DFT results

## BiTa3(PO4)6 (space group R3)
DFT-r2SCAN results
max. EO coefficient rij: 0.79 pm/V
(n³r)_max: 4.30 pm/V
max. EO figure of merit n³r/εr (εr parallel to the field): 0.44 pm/V

## Ba2CaB6O12 (space group R-3)
DFT-r2SCAN results
density of states effective mass for electrons: 0.58 m0
Nc at 300 K: 1.1e+19 cm⁻³
energy separation to the next conduction band: 1.17 eV
hole effective mass mh*: 3.2 m0
mh* (DOS): 9.6 m0
Nv at 300 K: 7.4e+20 cm⁻³

## GeSi8As7 (space group P2/m), (101) surface
DFT-r2SCAN results
WF: 5.1 eV

## Y8Ge3PSe3 (space group R-3m)
r2SCAN+rVV10 results
optical reflectivity R at 450 nm: 33 %
optical reflectivity R at 550 nm: 35 %
optical reflectivity R at 633 nm: 38 %
optical reflectivity R at 650 nm: 37 %

## Li2AuF6 (space group P42/mnm)
DFT-HSE06 results
calculated band gap: 2.6 eV

## LiSrC3O3N3 (space group C2/c)
DFT-r2SCAN results
rms atomic displacement of lithium per Cartesian direction at 0 K: 0.082 Å
rms atomic displacement of strontium per Cartesian direction at 0 K: 0.043 Å
rms atomic displacement of carbon per Cartesian direction at 0 K: 0.052 Å
rms atomic displacement of oxygen per Cartesian direction at 0 K: 0.062 Å
rms atomic displacement of nitrogen per Cartesian direction at 0 K: 0.058 Å

## RbAsIF3 (space group P-1)
DFT-r2SCAN results
me* (15° from [11−1]): 1.1 m0
me* (20° from [1−10]): 2.6 m0
me* (19° from [101]): 2.7 m0

## Hf4CuZn (space group P4/mmm)
DFT-HSE06 results
K0: 115 GPa

## orthorhombic Ca2Si (space group Pnma)
DFT-r2SCAN results
electron polaron coupling constant α: 0.476
electron polaron binding energy Ep: 15 meV
electron effective mass including polaronic renormalisation: 0.31 m0
Fröhlich α (holes): 0.683
hole polaron stabilization energy: 22 meV
m* (hole polaron): 0.57 m0

## Zr2ZnSi (space group P21/m)
DFT-r2SCAN results
density of states at the Fermi level: 0.60 per eV per atom

## SrGa2I6 (space group R3)
r2SCAN+rVV10 results
E(VB) − E(VB−1): 0.57 eV

## Na2ZnB6O11 (space group C2/c)
DFT-r2SCAN results
root mean square displacement (RMSD) of Na along the crystallographic a axis at 298 K: 0.123 Å
u_rms(Na) along b at 298 K: 0.135 Å
rms vibrational amplitude of sodium in the c direction at 298 K: 0.126 Å
root mean square displacement (RMSD) of Zn along the crystallographic a axis at 298 K: 0.199 Å
u_rms(Zn) along b at 298 K: 0.093 Å
rms vibrational amplitude of zinc in the c direction at 298 K: 0.094 Å

## Ga4SnSe7 (space group Pc)
r2SCAN+rVV10 results
CBM effective mass: 0.31 m0

## Ca2AgCu4Ga3 (space group C222)
DFT-r2SCAN results
lattice constant a: 5.840 Å
b lattice parameter: 5.854 Å
length of lattice vector c: 10.42 Å

## Sr2Au (space group Pnnm)
DFT-r2SCAN results
interband part of Im ε(ω) at a photon energy of 0.5 eV: 25
interband part of Im ε(ω) at a photon energy of 0.75 eV: 25
interband part of Im ε(ω) at a photon energy of 1 eV: 21
interband part of Im ε(ω) at a photon energy of 1.25 eV: 22
interband part of Im ε(ω) at a photon energy of 1.5 eV: 22
interband part of Im ε(ω) at a photon energy of 2 eV: 9.3

## K2CuVSe2S2 (space group Fdd2)
DFT-r2SCAN results
K0: 21 GPa

## Ni2Co3 (space group I4/mmm)
HSE12 results
calculated band gap: 0.0 eV

## gallium niobate (space group C2/m)
DFT-r2SCAN results
remark: doubtful
harmonic average of the effective mass of holes over crystal directions: 2.308 m0

## copper gallium oxide (01-12)/AgLaOS (001) stack
r2SCAN+rVV10 with HSE06 band edges results
valence-band edge of CuGaO2 above that of AgLaOS: -1.18 eV
conduction-band edge of CuGaO2 above that of AgLaOS: -1.14 eV

## Eu(HF)(BF4)2F (space group P21/m)
DFT-r2SCAN results
electron effective mass along the b axis: 12 m0

## fresnoite-type Na2VO(P2O7)
r2SCAN+U results
average spin moment per V atom including induced moments: 1 Bohr magnetons

## MgInGa (space group F-43m)
DFT-r2SCAN results
reflectance trough wavelength: 420 nm
dip reflectivity R_dip: 67 %

## lithium sulfide (111)/manganese telluride (0001) interface
r2SCAN+rVV10 results
work of separation per unit area: 0.190 J/m2
minimum interfacial distance: 3.26 Å
interface dipole barrier: -0.162 eV

## CaRhGaGe2 (space group I-4m2)
DFT-HSE06 results
calculated band gap: 0.0 eV

## RaVS3 (space group Cmc21)
r2SCAN shifted to the HSE06 gap results
a-axis refractive index at 589 nm: 2.84
n (E ∥ b, λ = 589 nm): 3.36
refractive index for 589 nm light polarised parallel to the c-axis: 3.54

## CdCu (space group P4/mmm)
GW (G₀W₀@PBE) results
calculated band gap: 0.0 eV

## Ba5Au2O8 (space group I4/mmm), holes
r2SCAN + spin-orbit coupling results
peak relaxation-time-normalized power factor at 300 K: 9.0 ×10¹⁰ W/(m K² s)
peak relaxation-time-normalized power factor at 600 K: 20 ×10¹⁰ W/(m K² s)
peak relaxation-time-normalized power factor at 900 K: 25 ×10¹⁰ W/(m K² s)

## Sc3GaAl (space group Cmcm)
DFT-r2SCAN results
net spin moment: 0.3 Bohr magnetons per atom

## anti-Ruddlesden-Popper Ca4Sb2O (space group I4/mmm), holes
HSE06 + spin-orbit coupling results
Seebeck coefficient at 900 K and a carrier concentration of 1e+18 cm⁻³: 576 μV K⁻¹
Seebeck coefficient at 900 K and a carrier concentration of 1e+19 cm⁻³: 380 μV K⁻¹
Seebeck coefficient at 900 K and a carrier concentration of 1e+20 cm⁻³: 194 μV K⁻¹
Seebeck coefficient at 900 K and a carrier concentration of 1e+21 cm⁻³: 66 μV K⁻¹

## kyawthuite (bismuth antimonate), N_O, Wyck. 8f, x/a = 0.19, y/b = 0.46, z/c = 0.68
r2SCAN with HSE06 band edges results
unpaired-spin count for q = +1: 2
unpaired-spin count for q = 0: 1
unpaired-spin count for q = -1: 0.00

## CaCu2O3 (space group Cmmm)
r2SCAN+U results
dNN(Cu–O): 1.90 Å
dNN(Ca–O): 2.48 Å

## germanium/SiSn (12.5% Sn) heterojunction grown on Ge(110)
HSE06 + spin-orbit coupling results
conduction-band edge of Si0.875Sn0.125 above that of Ge: -0.307 eV
valence-band edge of Ge above that of Si0.875Sn0.125: 0.408 eV
calculated band gap Eg of Ge: 0.716 eV
calculated band gap Eg of Si0.875Sn0.125: 0.817 eV